According to DFT (r2SCAN), MgCuSn (F-43m) has a unit cell volume (Z = 4) of 235.9 Å³. At the DFT (PBE) level, trigonal Te (P3121) shows a conventional cell volume (3 atoms) of 104.4 Å³. According to DFT (PBEsol), Y4NbV3Si4 (I-42m) has a volume of the unit cell (Z = 2) of 452.5 Å³ and a volume per atom of 18.85 Å³. At the PET-OMat-S (machine-learned potential) level, YZn2Si2 (P-3m1) shows a unit-cell volume (5 atoms) of 97.67 Å³ and a volume per atom of 19.53 Å³. At the DFT (r2SCAN) level, In5Au2SnSb (Imm2) shows a cell volume V (Z = 2) of 477.3 Å³. At the DFT (r2SCAN) level, GaTi2SiN5 (C2/c) shows a volume of the conventional unit cell of 1526 Å³ and a number of formula units Z of 16. At the DFT (PBE) level, Mg3Sn13 (Im-3m) shows a unit-cell volume (Z = 2) of 856.3 Å³. According to DFT (r2SCAN), PdGeS3 (Cmmm) has a conventional cell volume of 435.0 Å³ and a number of formula units Z of 4. According to DFT (PBEsol), Na5HBr3F (Cm) has a volume of the unit cell of 426.8 Å³ and a number of atoms in the cell of 20. According to r²SCAN+D3(BJ), Ti2MoWS8 (Pm) has a volume of the unit cell of 220.0 Å³ and a number of formula units Z of 1. At the r²SCAN+rVV10 level, SrMg3In2 (P6/mmm) shows a conventional cell volume (6 atoms) of 161.6 Å³ and a volume per atom of 26.94 Å³. At the PBE+D3+U level, TmHg (Pm-3m) shows a unit cell volume (Z = 1) of 50.71 Å³. At the r²SCAN+U level, Ca2MnO3 (I4/mmm) shows a volume of the unit cell of 154.2 Å³ and a number of atoms in the cell of 12. At the vdW-DF-cx level, ReNi5 (P-62m) shows a volume of the conventional unit cell (Z = 1) of 66.38 Å³. According to DFT (r2SCAN), Co2Ni (Pnma) has a unit-cell volume of 127.7 Å³ and a number of formula units Z of 4. According to DFT (PBEsol), CsNaCuP (P21/m) has a volume of the unit cell of 220.4 Å³, a number of formula units Z of 2 and a volume per atom of 27.55 Å³. According to DFT (PBE), TiRuFe2O6 (R3) has a unit-cell volume (hexagonal axes) of 313.7 Å³, a number of formula units Z of 3 and a volume per atom of 10.46 Å³. At the OFR2 level, Nb2Ni3Si4 (P-3m1) shows a volume of the conventional unit cell of 128.0 Å³, a number of formula units Z of 1 and a volume per atom of 14.22 Å³. At the hybrid DFT (HSE06) level, TiIrRhAl (I-4m2) shows a unit cell volume of 111.9 Å³ and a number of formula units Z of 2. At the PET-OMat-S (machine-learned potential) level, NbSn2 (Fddd) shows a unit-cell volume of 1096 Å³ and a number of formula units Z of 16. At the DFT (r2SCAN) level, CdIn4As4Se (R3m) shows a unit-cell volume (hexagonal axes, Z = 3) of 857.7 Å³. At the vdW-DF-cx level, CrB-type YSi shows a cell volume (8 atoms) of 169.4 Å³. According to DFT (PBEsol), KScO2 (R-3m) has a unit cell volume (hexagonal axes, 12 atoms) of 161.0 Å³. At the DFT (r2SCAN) level, LiMg4HgSi (P4/mmm) shows a unit cell volume of 139.0 Å³ and a number of formula units Z of 1.